First-principles data

formula & symmetry & theory & result \\
\hline
Zr4RhZn & P4/mmm & r²SCAN & elastic constant (C11) 187 GPa; elastic constant (C12) 96.1 GPa; elastic constant (C13) 94.2 GPa; elastic constant (C33) 154 GPa; elastic constant (C44) 66.5 GPa; elastic constant (C66) 43.5 GPa \\
NdPdAs & P6₃/mmc & r²SCAN & shear modulus 43.7 GPa; Young's modulus 115 GPa; Poisson ratio 0.32; density 8.39 g/cm³; hydrostatic bulk modulus 101 GPa; universal anisotropy index 0.18 \\